First-principles data

Formula; Symmetry; Case; Method; Remark; Result
hexagonal ordered W0.5Mo0.5Se2; P-6m2, hexagonal; H interstitial (H_i); HSE; -; "charge-state transition level (0/+) referenced to the VBM 1.36 eV; donor ionization energy (0/+) 0.06 eV"
rhombohedral In6WO12; R-3, rhombohedral; In-site Eu (Eu_In); r2SCAN with HSE06 band edges; -; "charge-state transition level (0/+) referenced to the VBM 1.11 eV; donor ionization energy (0/+) 2.59 eV; acceptor ionization energy (-/0) 3.54 eV"
zinc-blende GaP; F-43m, cubic; O–Cd defect pair (O_P–Cd_Ga); r²SCAN; -; charge-state transition level (2-/0) referenced to the VBM 1.56 eV
LaBi3Se6; P21/m; interstitial Se; HSE; further charges may be stable; "charge-state transition level (2-/0) referenced to the VBM 1.28 eV; charge-state transition level (2-/0) under the CBM 0.30 eV"